L21 Co2MnSi, +4.5% (110) biaxial strain
functional: hybrid DFT (HSE06)
remark: without LO-TO splitting
highest Γ-point phonon frequency: 341 1/cm

RuSr3O6 [P1, No. 1]
functional: DFT (r2SCAN)
K/G: 2.22
longitudinal elastic wave velocity (v_l): 5.47 km/s
transverse elastic wave velocity v_t: 2.91 km/s
average sound velocity: 3.25 km/s
θ_D: 402 K
minimal lattice thermal conductivity (k_min): 1.1 W/mK

CaLa2Te4 [I-42d]
functional: perturbation theory (r²SCAN)
clamped-ion permittivity ε_∞ used for AMSET transport calculations: 9.6

EuHg [Pm-3m], (111) surface, ending in half a plane of Hg over Eu
functional: DFT (r2SCAN)
workfunction: 2.76 eV